When Ca4SbTe3 (Pm-3m) is calculated with DFT-r2SCAN, the volume per atom is 32 A^3/atom.

We ran DFT-r2SCAN on ScAg3Al2 (P6_3/mmc) and found that its interband contribution to ε2 at 3 eV is 12 and its interband contribution to ε2 at 5 eV is 5.6.

When HfZrO4 (P21/m) is calculated with sX-LDA, the calculated minimum direct band gap is 5.843 eV.

When Pb2Np3S8 (C2/m) is calculated with r2SCAN+rVV10, the E_form is -1.4 eV atom⁻¹.

When Mg6IrBi2 (Immm) is calculated with r2SCAN+rVV10, the reflectivity (450 nm) is 52 %, the reflectivity (550 nm) is 40 %, the reflectivity (633 nm) is 30 % and the reflectivity (650 nm) is 29 %.

We ran DFT-r2SCAN on oxygen-site sulfur paired with hydrogen in an interstitial position in baddeleyite-type hafnium(IV) oxide (remark: S_O–H_i(+5) may not be converged; a level of S_O–H_i may be missing) and found that its trap level Et − Ev (+5/+3) is 0.43 eV.

When trisilver arsenate (P-43n) (biaxially strained by +2% in the (001) plane) is calculated with DFT-PBEsol, the min. optical phonon freq. at Γ (imag. as negative) is -40.60 cm⁻¹.

When Sc2AlO (P63/mmc) is calculated with DFT-r2SCAN, the E_form is -1.8 eV atom⁻¹.

When Ac2MgIrO6 (P2_1/c) is calculated with DFT-r2SCAN, the Mg-site Vzz is 0.47 ×10²¹ V/m², the Mg-site field-gradient asymmetry parameter is 0.74, the absolute value of eQV_zz/h at the magnesium nucleus is 2.28 MHz, the frequency of the uppermost Mg NQR line is 0.629 MHz, the Ac-site Vzz is -13.6 ×10²¹ V/m² and the Ac-site field-gradient asymmetry parameter is 0.44.

When NbRuIrCo (Pmmm) is calculated with DFT-HSE06, the min. optical phonon freq. at Γ (imag. as negative) is 152.5 cm⁻¹.

When the Mössbauer signal from 119Sn nuclei in full-Heusler Co2TiSn is calculated with DFT-r2SCAN, the tin isomer shift referenced to SnO2 or CaSnO3 is 1.16 mm/s and the tin quadrupole splitting Δ is 0.00 mm/s.

We ran r2SCAN+U on Mg2NiWO6 (P21/c) and found that its B/G ratio is 1.99, its vl is 6.64 km/s, its shear sound velocity is 3.64 km/s, its vm is 4.06 km/s, its Debye temperature θD is 559 K and its minimum lattice thermal conductivity κ_min is 1.7 W m-1 K-1.

When ZrTaAg (P4/nmm) is calculated with PET-OMAD-S (machine-learned potential) (remark: without LO-TO splitting), the ω_max(Γ) is 184 cm⁻¹.

We ran DFT-r2SCAN on SrCu2O2 (I4_1/amd) (under uniaxial strain of +2% in the [001] direction, other dimensions fixed) (remark: without LO-TO splitting) and found that its ω_max(Γ) is 585 cm⁻¹.

When HfNbB4 (P6/mmm) is calculated with DFT-r2SCAN, the Re(ε) at 633 nm is -8.0 and the Im(ε) at 633 nm is 18.

We ran DFT-r2SCAN on Ba2ZnSbP (P21/m) and found that its Fröhlich α for holes is 0.87 and its dimensionless Fröhlich coupling strength for conduction electrons is 1.1.

We ran DFT-HSE06 on SnPt3Ge2 (P6/mmm) (in the SnCo3Ge2 lattice) and found that its electronic DOS in a window of about ±0.2 eV centered on the Fermi energy is 0.295 states/eV per atom.

We ran r2SCAN+U on CsLiUBr6 (P-31c) and found that its electron mass m* in the basal (ab) plane is 18 m_0.

We ran DFT-r2SCAN on CsLiGd2O4 (Cmcm) and found that its me* is 0.80 m_0.

We ran r2SCAN+rVV10 on AgCdGaTe3 (Cm) and found that its closest Ga–Te contact distance is 2.57 Å, its closest Ag–Te contact distance is 2.75 Å and its closest Cd–Te contact distance is 2.80 Å.

When BaYAgTe3 (Cmcm) is calculated with DFT-PBEsol, the E_form is -1.3 eV atom⁻¹.

When oxygen hopping between interstitial positions in aluminium arsenide (-2 charge state) is calculated with RPA+ on r2SCAN's orbitals, the migration energy barrier for 3D percolation is 2.47 eV.

When Ta2PdSe6 (C2/m) is calculated with r2SCAN+rVV10, the mean Bader effective charge QB of Pd is 0.12 e, the mean Bader effective charge QB of Ta is 1.82 e and the mean Bader effective charge QB of Se is -0.63 e.

We ran r2SCAN+SOC on mobile holes (h⁺) in SrLa2O4 (Fd-3m) (remark: The holes are so heavy that they may hop rather than move in bands, which the calculation assumes) and found that its 600 K Seebeck coefficient when doped to 1e+18 carriers per cubic centimeter is 862 μV/K, its 600 K Seebeck coefficient when doped to 1e+19 carriers per cubic centimeter is 664 μV/K, its 600 K Seebeck coefficient when doped to 1e+20 carriers per cubic centimeter is 466 μV/K and its 600 K Seebeck coefficient when doped to 1e+21 carriers per cubic centimeter is 268 μV/K.

We ran PET-OMat-S (machine-learned potential) on LiTiPt6 (P4/mmm) (remark: without LO-TO splitting) and found that its ω_max(Γ) is 366 cm⁻¹.

When CoMn3N4 (Cmmm) is calculated with DFT-r2SCAN, the crystal density is 6.61 g cm⁻³, the cohesive energy per atom is 4.58 eV atom⁻¹ and the N(EF) is 0.287 per eV per atom.

When ZnIrAsO6 (P-31c) (at 300 K) is calculated with DFT-r2SCAN, the median MFP of heat-carrying phonons is 35 nm, the median heat-carrier speed is 2.9 km/s and the thermal-conductivity-weighted median phonon lifetime is 11 ps.

We ran DFT-HSE06 on antimony-site vanadium in Ba2NdSbO6 (R-3) (remark: 4f levels left out) and found that its trap level Et − Ev (+2/0) is 1.28 eV, its trap depth Ec − Et (+2/0) is 4.45 eV, its trap level Et − Ev (0/−1) is 2.58 eV, its trap depth Ec − Et (0/−1) is 3.14 eV, its trap level Et − Ev (−1/−2) is 3.63 eV and its trap depth Ec − Et (−1/−2) is 2.09 eV.

We ran r2SCAN+rVV10 on C12H12Cl4Cu2N6 (C2/c) and found that its density-of-states mass of conduction electrons is 10 m_0, its effective DOS Nc (T = 300 K) is 8.1e+20 per cm³, its splitting between the lowest CB and the next like-spin CB is 0.00 eV, its valence-band hole effective mass is 11 m_0, its valence-band density-of-states effective mass is 7.5 m_0 and its effective density of states for holes at T = 300 K is 5.1e+20 per cm³.

We ran r2SCAN+rVV10 with HSE06 band edges on a rhodium (001) coating on yttrium orthovanadate (100) (zircon type) and found that its n-SBH is 0.66 eV.

When Ti2Mn3Ge (R-3m) is calculated with DFT-r2SCAN, the magnetic moment per atom is 0.2 μ_B/atom.

When Hf23.9Sc10.5Zr3O48.8N13.8 glass is calculated with r2SCAN+rVV10 (remark: a learned potential made the glass; this method failed its lab check; its conductivities tend to be low), the thermal conductivity (Allen-Feldman, 600 K) is 0.992 W m-1 K-1.